We ran r²SCAN on Be2Sn2As3P [C2] (300 K) and found that its phonon thermal conductivity in the a direction inside one 100 nm grain is 6.7 W/(m·K), its lattice thermal conductivity along the b axis within a single 100 nm grain is 7.3 W/(m·K) and its lattice thermal conductivity κL of an individual 100 nm crystallite along the c axis is 7.5 W/(m·K).
We ran r²SCAN on ZnAlON [Pca21] (300 K) and found that its phonon thermal conductivity in the a direction inside one 100 nm grain is 8.9 W/(m·K), its lattice thermal conductivity along the b axis within a single 100 nm grain is 8.0 W/(m·K) and its lattice thermal conductivity κL of an individual 100 nm crystallite along the c axis is 12 W/(m·K).